First-principles data

Compound & Space group & Theory & Result \\
\hline
CoS & #216 & DFT-PBEsol & density of states within about 0.4 eV of the Fermi energy 1.017 states/eV per atom; Γ-point frequency of the computational cell's topmost phonon branch 413.8 cm-1 \\
SnAgK$_{2}$F$_{8}$ & #2 & r2SCAN shifted to the HSE06 gap & refractive index at 589 nm in a direction 45° from the a axis 1.40; 589 nm refractive index for polarization 22° off the c-axis 1.47; real part of the refractive index at 589 nm with the electric field 44° off the b axis 1.55 \\